Simulation summary

* ZnTmCsTe₃ in Cmcm, H interstitial defect (Hᵢ), in the growth regime where the defect forms most readily: r²SCAN+rVV10 with HSE06 band edges (remark: further charges may be stable) defect formation energy of the +1 charge state for E_F at the valence band edge 1.19 eV, defect formation energy of the -1 charge state for E_F at the valence band edge 2.98 eV
* Sm2O2(CN2) in P-3m1, N on O's site, in the growth that favours it most: r²SCAN with HSE06 band edges defect formation energy of the -1 charge state for E_F at the valence band edge 3.48 eV
* tetragonal PtS, Se substitutional on S (SeS), in the growth regime where the defect forms most readily: r²SCAN with HSE06 band edges defect formation energy of the 0 charge state for E_F at the valence band edge 0.21 eV
* ScBiSr₂O₆ in P2₁/c, Mg substitutional on Sc (MgSc), in the growth regime where the defect forms most readily: r²SCAN with HSE06 band edges (remark: further charges may be stable) defect formation energy of the +2 charge state for E_F at the valence band edge -0.16 eV, defect formation energy of the +1 charge state for E_F at the valence band edge 0.66 eV, defect formation energy of the 0 charge state for E_F at the valence band edge 1.45 eV, defect formation energy of the -1 charge state for E_F at the valence band edge 2.31 eV
* Cd₄MgS₅ in I-4, N substitutional on S (NS), 8g site at (0.1, 0.81, 0.76), under growth conditions most favorable to the defect: r²SCAN+rVV10 with HSE06 band edges (remark: further charges may be stable) defect formation energy of the +2 charge state for E_F at the valence band edge 2.60 eV, defect formation energy of the +1 charge state for E_F at the valence band edge 3.00 eV, defect formation energy of the 0 charge state for E_F at the valence band edge 3.31 eV, defect formation energy of the -1 charge state for E_F at the valence band edge 4.12 eV
* ZnMg₃O₄ in P4/mmm, Mg vacancy (VMg), Wyck. 2h, x/a = 0.5, y/b = 0.5, z/c = 0.25, allowed chemical potentials that minimize the defect's E_f: r²SCAN with HSE06 band edges (remark: further charges may be stable) defect formation energy of the +2 charge state for E_F at the valence band edge 4.61 eV, defect formation energy of the -1 charge state for E_F at the valence band edge 4.40 eV, defect formation energy of the -2 charge state for E_F at the valence band edge 5.19 eV
* ScBiS₃ in P2₁/m, Pb substitutional on Bi (PbBi), in the growth regime where the defect forms most readily: r²SCAN+rVV10 with HSE06 band edges (remark: further charges may be stable) defect formation energy of the +2 charge state for E_F at the valence band edge 0.90 eV, defect formation energy of the +1 charge state for E_F at the valence band edge 0.97 eV, defect formation energy of the 0 charge state for E_F at the valence band edge 0.87 eV, defect formation energy of the -1 charge state for E_F at the valence band edge 1.13 eV
* inverse spinel SnZn₂O₄ in P4₁22, native Sn interstitial (Snᵢ), in the growth regime where the defect forms most readily: r²SCAN with HSE06 band edges defect formation energy of the +4 charge state for E_F at the valence band edge -7.08 eV, defect formation energy of the +1 charge state for E_F at the valence band edge 1.94 eV, defect formation energy of the 0 charge state for E_F at the valence band edge 5.17 eV